First-principles data

We ran DFT (r2SCAN) on VRhPd [No. 107] and found that its bulk modulus is 200 GPa.